Simulation summary

HSE06+SOC gives p-type conduction in Bi2Ni4Ti3Sb2 in No. 121 a Seebeck coefficient at 300 K (doping 1e+18 per cm³) of 556 μV/K, a Seebeck coefficient at 300 K (doping 1e+19 per cm³) of 358 μV/K, a Seebeck coefficient at 300 K (doping 1e+20 per cm³) of 163 μV/K and a Seebeck coefficient at 300 K (doping 1e+21 per cm³) of 50 μV/K.

r2SCAN meta-GGA gives Pb3Pt2RhLaCa2 in No. 38 a states at the Fermi level per eV per atom of its element (Pb 6p) of 0.77.

r2SCAN meta-GGA gives Heusler Pd2MnAl in Fm-3m (remark: the magnetic order is undecided) a net magnetic moment of 1.1 μB per atom.

r2SCAN+SOC predicts that InZnRbO3 in No. 11 has a valence spin splitting of 0.00 meV, a valence spin splitting coefficient α of 0.00 eV Å, a conduction spin splitting of 0.00 meV and a conduction spin splitting coefficient α of 0.00 eV Å.

r2SCAN with HSE06 band edges predicts that La vacancy in La2Si2O7 in P1 (site 1a at 0.06 0.53 0.48, in the growth that favours it most) has a formation energy with Fermi level at valence band top (charge +1) of 4.16 eV, a formation energy with Fermi level at valence band top (charge 0) of 5.15 eV, a formation energy with Fermi level at valence band top (charge -2) of 8.11 eV and a formation energy with Fermi level at valence band top (charge -3) of 10.07 eV.

r2SCAN with HSE06 band edges gives a Mo-on-Lu antisite (Mo_Lu) in Na2LuMoO8P in No. 73 a transition level above valence band (+3/+2) of 1.57 eV, a transition level below conduction band (+3/+2) of 4.15 eV, a transition level above valence band (+2/+1) of 2.40 eV, a transition level below conduction band (+2/+1) of 3.32 eV, a transition level above valence band (+1/0) of 3.70 eV and a transition level below conduction band (+1/0) of 2.01 eV.

MACE-MPA-0 (machine-learned potential) predicts that SrCa2As2P in Amm2 has a transverse speed of sound in a polycrystal of 2.811 km/s and an elastic Debye temperature of 309.3 K.

r2SCAN+rVV10 gives nickel phosphorus triselenide (NiPSe3) in No. 12 a hole density of states mass of 3.3 m_e, an effective density of valence states at 300 K of 1.5e+20 per cm³ and a distance to the next valence band of its spin of 0.00 eV.

r2SCAN meta-GGA predicts that Ga8As7N in No. 216 has a density of 5.39 g/cm³, an energy above competing phases of 135 meV/atom, a cohesive energy of 3.32 eV/atom and a states at Fermi level of 0.06 per eV per atom.

r2SCAN+rVV10 predicts that La8SiSb5 in I-4 has a states at the Fermi level of 1.08 per eV per atom.

r2SCAN meta-GGA gives indium manganite (MnInO3) in No. 194 a mean spins with what they induce (Mn) of 3.81 μB.

r2SCAN meta-GGA gives Ga4Pt2Ti3 in No. 12 a net spin moment (with spin-orbit coupling) of 0.30 μB per formula unit.